Simulation summary

| Compound | Theory | Remark | Result |
|---|---|---|---|
| cubic RbBr(110) on top of tetragonal CdSnAs2(110) | r²SCAN+rVV10 | - | ideal work of separation 0.29 J m⁻²; d_min (film–substrate) 2.72 Å; interface dipole barrier -1.32 eV |
| cubic PbS(100) on top of PbFCl-type LaSF(001) | r²SCAN+rVV10 | - | ideal work of separation 0.961 J m⁻²; d_min (film–substrate) 2.74 Å; interface dipole barrier -1.08 eV |
| P-3m1 PdTe2(0001) on Pm-3m TbMg(111) | r²SCAN+rVV10 | - | ideal work of separation 2.86 J m⁻²; d_min (film–substrate) 2.82 Å; contact potential 2.12 eV |
| cubic NiAl(110) on top of fcc Au(110) | r²SCAN+rVV10 | - | ideal work of separation 3.11 J m⁻²; d_min (film–substrate) 2.60 Å; contact potential -0.0981 eV |
| Fm-3m PaN(100) on F-43m BAs(110) | r²SCAN+rVV10 | this method failed a lab check: work of separation | ideal work of separation 2.25 J m⁻² |
| TiSi2(111) [Fddd] on top of tetragonal NaMgAs(001) | r²SCAN+rVV10 | this method failed a lab check: work of separation | ideal work of separation 0.55 J m⁻² |
| L-Mg2NF(001) on top of cubic GaAs(110) | r²SCAN+rVV10 | - | ideal work of separation 0.469 J m⁻²; d_min (film–substrate) 1.98 Å; interface dipole barrier -1.43 eV |
| tetragonal LaOF(100) on top of tetragonal ZnSiAs2(101) | r²SCAN+rVV10 | - | ideal work of separation 0.764 J m⁻²; d_min (film–substrate) 1.91 Å; interface dipole barrier -2.06 eV |
| Pnnm CuSe2(101) on Imm2 Cu2SnTe3(010) | r²SCAN+rVV10 | - | ideal work of separation 0.457 J m⁻²; d_min (film–substrate) 2.41 Å; contact potential 0.724 eV |
| tetragonal MnIr(101) on top of orthorhombic Mo2C(010) | r²SCAN+rVV10 | - | ideal work of separation 4.74 J m⁻²; d_min (film–substrate) 2.05 Å; contact potential 0.62 eV |
| perovskite GdScO3(110) on top of hexagonal GaN(10-10) | r²SCAN+rVV10 | - | ideal work of separation 2.06 J m⁻²; d_min (film–substrate) 1.89 Å; interface dipole barrier -0.40 eV |
| rhombohedral Ga7Te10(01-12) on top of cubic InAs(110) | r²SCAN+rVV10 | - | ideal work of separation 0.56 J m⁻²; d_min (film–substrate) 2.40 Å; interface dipole barrier 0.30 eV |